DFT results

Q: What does r2SCAN+rVV10 with HSE06 band edges give for the Mn_Pm defect in Cs3Pr2PmS6 (cesium praseodymium promethium sulfide) [C2/m, no. 12]?
A: The number of unpaired non-4f electrons (q = +3) is 3, the number of unpaired non-4f electrons (q = +1) is 3, the number of unpaired non-4f electrons (q = 0) is 4 and the number of unpaired non-4f electrons (q = -1) is 5.

Task: estimate the r²SCAN result for La2OS2 [P21/c, no. 14] (T = 600 K).
Answer: lattice thermal conductivity along the a axis within a single 100 nm grain 1.3 W m-1 K-1, single-grain lattice thermal conductivity κl (b axis, 100 nm grain) 1.6 W m-1 K-1 and lattice thermal conductivity along the c axis within a single 100 nm grain 1.4 W m-1 K-1

Q: What does r2SCAN+D3(BJ)-ATM give for Ga3GeCN3 [Pm, no. 6] (under 3 GPa pressure)?
A: The static dielectric constant is 10.

Q: What does r2SCAN+rVV10 give for α-BiI [C2/m, no. 12]?
A: The elastic tensor component C46 is 0.1 GPa.

Task: estimate the G₀W₀@HSE06 result for tetragonal CsAuI3 perovskite [I4/mmm] (on the r2SCAN+rVV10 structure).
Answer: calculated direct gap Eg^dir 0.96 eV
In experiments on it, the band gap is 1.31 eV (mixed-valence double perovskite, direct).

Task: estimate the DSH result for Ac2OH4 [R-3m, no. 166].
Answer: calculated Eg^dir 4.544 eV

Task: estimate the r2SCAN+rVV10 result for GeSiTe3 [P-31m] (at 600 K).
Answer: third-order force as a percentage of the second-order force for classical thermal displacements 28, 4ph percentage of the scattering rate of heat-carrying modes 11 and percent of lattice heat conduction due to interband phonon tunneling 13

Q: What does r²SCAN give for NaUO2(BO3) [Pbcm, no. 57]?
A: The U 6d electron count per atom (filled states) is 1.7, the band center ε_6d − E_VBM of occupied U states is -3.47 eV, the U 5f electron count per atom (filled states) is 2.5, the band center ε_5f − E_VBM of occupied U states is -1.84 eV, the B 2p electron count per atom (filled states) is 1.0 and the band center ε_2p − E_VBM of occupied B states is -4.31 eV.

Task: estimate the GGA-PBEsol result for HfTiN2O [I4mm, no. 107] (-1.6% equibiaxial strain in (110)) (remark: doubtful).
Answer: average electronic part of the relative permittivity 7.694 and long-wavelength index of refraction (isotropic average) 2.774

Q: What does r²SCAN give for Ag3Zn7 [C2/m]?
A: The product of resistivity and electron mean free path along the least favourable axis is 10.1 ×10⁻¹⁶ Ω m².

Task: estimate the r2SCAN+U result for MnTi3Sn2(PO4)6 [R3, no. 146].
Answer: Mn spin moment magnitude (with SOC) 4.17 μB and net μ_spin (SOC) 5.00 μB per formula unit

Task: estimate the r2SCAN+U result for Ni3PtO2(BO3)2 [C2/m, no. 12].
Answer: E_hull 0.0 meV per atom, ρ 6.42 g/cm3 and formation energy with SOC -1.696 eV atom⁻¹

Q: What does r2SCAN+SOC give for p-type transport in Li2BaMg2Si2 (lithium barium magnesium silicide) [R-3m, no. 166] (remark: The undoped crystal's own electrons and holes change the coefficient by 10 μV/K or more up to 10²⁰ per cm³ at 300 K, up to 10²⁰ at 600 K and up to 10²⁰ at 900 K, and the second set's often at heavier doping and lower temperature too. Those values, of which some even have their sign reversed, hang on the overlap, and on giving electrons and holes the same relaxation time. r2SCAN can close a real gap. HSE06 gives these bands no gap)?
A: The Seebeck coefficient S at T = 900 K and doping concentration 1e+18 cm⁻³ is -29 uV/K, the Seebeck coefficient S at T = 900 K and doping concentration 1e+19 cm⁻³ is -26 uV/K and the Seebeck coefficient S at T = 900 K and doping concentration 1e+21 cm⁻³ is 80 uV/K.

Q: What does r2SCAN+U+rVV10 give for (NH4)2CrF6 [P-3m1]?
A: The E_hull is 60 meV per atom and the ρ is 2.51 g/cm3.

Q: What does G₀W₀@r2SCAN, with spin-orbit coupling where it matters, at 300 K give for BeAl2S4 (beryllium aluminum sulfide) [Pnma, no. 62] (start: r²SCAN, carriers: holes)?
A: The p-type DOS effective mass md* at the G₀W₀ level is 4.08 mₑ.

Q: What does r2SCAN+rVV10 give for Rb2ZnSnTe4 (rubidium zinc tin telluride) [I-42m, no. 121]?
A: The conduction-band effective mass is 0.36 mₑ.

Task: estimate the r²SCAN result for CrB-type SrGe.
Answer: Ge 4s electron count per atom (filled states) 1.6, occupied Ge 4s band center relative to the Fermi level -8.47 eV, Ge 4p electron count per atom (filled states) 3.5 and occupied Ge 4p band center relative to the Fermi level -2.36 eV

Task: estimate the r2SCAN+SOC result for RbCeMnO4 (rubidium cerium manganese oxide) [Imma, no. 74].
Answer: μ₀M_spin 0.42 T

Q: What does HSE give for the (110) surface of half-Heusler ErAuSn [F-43m] (ending in ErAuSn over ErAuSn, from the bulk band edges) (remark: 4f levels left out)?
A: The valence band maximum below the vacuum level is 4.1 eV.

Q: What does r2SCAN shifted to the HSE06 gap give for 57R-SiC [R3m, no. 160]?
A: The ordinary index no at 589 nm (E ⊥ c) is 2.56 and the refractive index at 589 nm for light polarized along c is 2.60.
Experimentally, SiC (moissanite, P63mc) has a refractive index of 2.654 (single crystal, at 755 nm, along c). Experimentally, SiC (α, P63mc) has a refractive index of 2.654 (in the basal plane, 298 K).

Task: estimate the r²SCAN result for Cd2Ge7O16 [P-4b2, no. 117].
Answer: ΔE(VB1–VB2) 0.00 eV

Task: estimate the r2SCAN+U result for LuTiO3 (lutetium titanium oxide) [Cc, no. 9].
Answer: ρ 7.50 g/cm3 and energy relative to competing phases 34 meV per atom

Q: What does GGA-PBEsol give for the Sr-Mg-Ag-Al compound SrMgAg2Al2 [C2/m, no. 12]?
A: The mean density of states in a window of roughly ±0.4 eV centred on EF is 0.413 states/eV per atom and the max. Γ phonon freq. (computed cell) is 289.1 cm^-1.

Task: estimate the r2SCAN+U+rVV10 result for CdMn3Br8 [R-3m].
Answer: conduction-band effective mass 0.46 mₑ

Task: estimate the r²SCAN result for the Rh-Ir-In compound RhIrIn2 [Fm-3m, no. 225].
Answer: rhodium 4d density of states at the Fermi energy per eV per rhodium atom 1.02, iridium 5d density of states at the Fermi energy per eV per iridium atom 0.68, indium 5s density of states at the Fermi energy per eV per indium atom 0.025 and indium 5p density of states at the Fermi energy per eV per indium atom 0.18

Task: estimate the HSE result for Ti4Pt4SnSi3 (titanium platinum tin silicide) [P-43m, no. 215].
Answer: calculated bandgap energy 1.6 eV

Q: What does r²SCAN give for the Sr-Y-Pd compound Sr2YPd9 [R-3m, no. 166]?
A: The Y 4d electron count per atom (filled states) is 1.6, the occupied Y 4d band center relative to the Fermi level is -2.57 eV, the Pd 4d electron count per atom (filled states) is 9.4 and the occupied Pd 4d band center relative to the Fermi level is -2.59 eV.

Q: What does r²SCAN give for ScNi2TaO6 (scandium nickel tantalum oxide) [R3, no. 146] (remark: without LO-TO splitting)?
A: The highest phonon wavenumber at q = 0 (without LO–TO splitting) is 769 cm^-1.

Task: estimate the r²SCAN result for Ca2Pd3Si2 [C2/m].
Answer: K0 74 GPa

Q: What does r2SCAN with HSE06 band edges give for Si vacancy in HP2-SiS2 [P21/c] (site 4e at 0.06 0.14 0.34, in the growth that favours it most)?
A: The formation energy at the VBM for charge state +2 is 0.32 eV, the formation energy at the VBM for charge state +1 is 1.01 eV, the formation energy at the VBM for charge state 0 is 2.02 eV, the formation energy at the VBM for charge state -1 is 4.88 eV, the formation energy at the VBM for charge state -2 is 7.51 eV and the formation energy at the VBM for charge state -3 is 11.43 eV.

Q: What does PET-MAD-S 1.6 (machine-learned potential) give for the Ir-In compound IrIn6 [P4/mmm, no. 123] (+3% equibiaxial strain in (110))?
A: The lowest q = 0 optical phonon frequency ν_opt (minus sign if imaginary) is 12.41 cm^-1.

Q: What does r²SCAN give for the Ti-V-Pt compound TiVPt2 [P4/mmm, no. 123]?
A: The V NQCC (absolute value) is 3.21 MHz and the highest NQR transition frequency for V is 0.681 MHz.